Simulation summary

1. cubic SnPb7Te8 (#225), p-type conduction: HSE06 + spin-orbit coupling 600 K Seebeck coefficient when doped to 1e+18 carriers per cubic centimeter -41 uV/K, 600 K Seebeck coefficient when doped to 1e+19 carriers per cubic centimeter 148 uV/K, 600 K Seebeck coefficient when doped to 1e+20 carriers per cubic centimeter 206 uV/K, 600 K Seebeck coefficient when doped to 1e+21 carriers per cubic centimeter 74 uV/K
2. tetragonal GaZn3Mg4Ba2 (#115): r2SCAN average net Bader charge per Ba atom 1.17 e, average net Bader charge per Mg atom 1.22 e, average net Bader charge per Zn atom -1.83 e, average net Bader charge per Ga atom -1.74 e
3. Mg5Au6Zn (Immm): r2SCAN unscreened Drude plasma energy 7.91 eV, minimum unscreened plasma energy over polarizations 7.50 eV, quasi-static Q_LSPR (−ε_1/ε_2) at 633 nm 1.8, α_s (opaque sample) 15 %, daylight transmittance of a 10 nm film 21 %, hyperbolic bandwidth 0.00 eV
4. monoclinic AlCuSeS (#9), p-type conduction: r2SCAN + spin-orbit coupling maximum PF/τ at 300 K with a Seebeck coefficient of at least 100 μV/K in magnitude 6.3 ×10¹⁰ W/(m K² s)
5. triclinic Hf7CeO16 (#1), neutral vacancy on the cerium sublattice (V_Ce), cerium-rich environment: r2SCAN change in net magnetic moment 0.0 Bohr magnetons
6. cubic Ne (#229), biaxially strained by +1% in the (001) plane: TASK effective mass of electrons 0.78 m_e [observed: unstrained Ne (solid, Fm-3m): electron mass 0.5 m_e (from Wannier series of Xe impurity, impurity exciton spectra)]
7. ZrWS2Te2 (P3m1), on the lattice of TiWS2Te2: HSE06 density of states within about 0.2 eV of the Fermi energy 0.314 states/eV per atom
8. (11-20) trigonal SnInSb surface (#156), 6.4 Å thick film: HSE06 vacuum work function 3.95 eV